Calculated properties

GaCu₂DySr₂O₇ in Ima2 was studied in r2SCAN+U, where its Dy 5d orbital occupancy per atom equals 1.2, its occupied Dy 5d band center relative to the valence band maximum equals -3.46 eV, its Cu 3d orbital occupancy per atom equals 9.2, its occupied Cu 3d band center relative to the valence band maximum equals -3.76 eV, its Ga 4s orbital occupancy per atom equals 0.5 and its occupied Ga 4s band center relative to the valence band maximum equals -5.63 eV.

LaRuSi2 in P21/m was studied in mBEEF, where its DOS near E_F (about ±0.4 eV) equals 0.394 states/eV per atom.